Calculated properties

## ZnAlAsS (R3m)
r2SCAN+rVV10 results
remark: doubtful: it includes the strain energy of another functional's geometry
E<sub>f</sub>: -0.81 eV atom⁻¹

## LaAuInGa<sub>2</sub> (Imm2, no. 44)
BEEF-vdW results
E<sub>f</sub>: -0.54 eV atom⁻¹

## ordered Ba<sub>0.5</sub>Sr<sub>0.5</sub>Cu<sub>2</sub>V<sub>2</sub>O<sub>8</sub> (I-42d, no. 122)
r²SCAN results
E<sub>f</sub>: -2.20 eV atom⁻¹

## TaIn<sub>2</sub>F<sub>8</sub> (C2/m, no. 12)
rev-vdW-DF2 results
E<sub>f</sub>: -2.71 eV atom⁻¹

## YSc<sub>4</sub>Pt<sub>5</sub> (P4/mmm, no. 123)
GGA-PBEsol results
E<sub>f</sub>: -1.19 eV atom⁻¹

## Ti<sub>4</sub>CO<sub>2</sub> (I4/mmm, no. 139)
r2SCAN+rVV10 results
E<sub>f</sub>: -1.94 eV atom⁻¹

## In<sub>2</sub>GeTe<sub>4</sub> (I-4, no. 82)
r2SCAN+rVV10 results
E<sub>f</sub>: -0.22 eV atom⁻¹

## GeSe<sub>2</sub> (C2/c, no. 15)
HSE06+D3 results
E<sub>f</sub>: -0.26 eV atom⁻¹
lab value: GeSe2 (phase not stated): formation enthalpy = -90 kJ/mol (298 K)